| Crystal | Symmetry | System | Theory | Result |
|---|---|---|---|---|
| Nb2ReZn intermetallic | P4/mmm | - | BLYP | lowest optical-branch frequency at the BZ center (negative for an imaginary mode) 111.2 cm^-1 |
| Ag2Cu(SeO3)2 | C2/m | - | HSE | theoretical smallest direct gap 2.83 eV |
| AsSbSeTe2 | C2 | pressure: 2 GPa | GGA-PBEsol | cell parameter a 10.10 angstrom; unit cell dimension b 7.598 angstrom; unit-cell parameter c 7.135 angstrom; crystallographic density Dx 6.695 g/cm^3; average nearest-neighbour interatomic distance 2.630 angstrom; shortest Se nearest-neighbour distance 2.433 angstrom |
| ScRhSb2 | P-3m1 | - | r²SCAN | per-atom electron population of the occupied Sb(5p) states 3.5; barycentre of the filled part of the Sb 5p band referenced to the Fermi energy -3.49 eV |